DFT results

With GGA-PBE, we obtain for Ta2TiC3 [P-3m1] a unit-cell volume of 65.47 Å³ and a number of formula units Z of 1. Calculations on SbVS4 [#10] with r²SCAN+D3(BJ) yield a unit-cell volume of 126.2 Å³ and a number of atoms in the cell of 6. With r²SCAN, we obtain for NaIrF5 [#15] a unit-cell volume of 411.3 Å³ and a number of formula units Z of 4. With MACE-MPA-0 (machine-learned potential), we obtain for ScAl2N3 [#187] a unit-cell volume (12 atoms) of 133.5 Å³. Calculations on InAl4P2As3 [Imm2] with GGA-PBEsol yield a unit-cell volume (20 atoms) of 455.4 Å³ and a volume per atom of 22.77 Å³. Calculations on MoSnSSe3 [#156] with optB88-vdW yield a unit-cell volume of 139.9 Å³ and a number of formula units Z of 1. With r²SCAN, we obtain for Sr2MgPt2Al [#72] a unit-cell volume (24 atoms) of 577.0 Å³ and a volume per atom of 24.04 Å³. With r²SCAN+rVV10, we obtain for C17H14O5S [P-1] a unit-cell volume (74 atoms) of 742.2 Å³. Calculations on Ta2NbCN2 [P3m1] with GGA-PBEsol yield a unit-cell volume (Z = 1) of 64.98 Å³. With r²SCAN, we obtain for NiH [Fm-3m] a unit-cell volume of 49.84 Å³, a number of formula units Z of 4 and a volume per atom of 6.230 Å³. With r²SCAN, we obtain for Y4BiSb3 [#221] a unit-cell volume (Z = 1) of 242.5 Å³. Calculations on C14H4Se12 [P-1] with r²SCAN+D3(BJ) yield a unit-cell volume (30 atoms) of 516.4 Å³. With r²SCAN, we obtain for Sc4HfTiN6 [#12] a unit-cell volume of 264.7 Å³ and a number of formula units Z of 2. With MACE-MPA-0 (machine-learned potential), we obtain for L10 PtNi [#123] a unit-cell volume (Z = 1) of 26.79 Å³. With r²SCAN, we obtain for TaPdGa [#216] a unit-cell volume of 214.0 Å³, a number of atoms in the cell of 12 and a volume per atom of 17.83 Å³. Calculations on half-Heusler HfIrSb with r²SCAN+rVV10 yield a unit-cell volume (12 atoms) of 247.2 Å³ and a volume per atom of 20.60 Å³.